Calculated properties

At the r²SCAN+U level, B3LaNiO7 (Cmme) shows a d ln M/d ln V of 0.00 and a bulk modulus of 206 GPa.
According to r2SCAN, Al3Co2Fe3 (R3m) has a d ln M/d ln V of 2.17 and a bulk modulus of 156 GPa.